Simulation summary

* ordered W0.5Mo0.5Se2 (#164), T = 300 K: r²SCAN+rVV10 median mean free path of heat-carrying phonons 140 nm, median group speed of heat-conducting phonon modes 2.7 km s⁻¹, thermal-conductivity-weighted median phonon lifetime 44 ps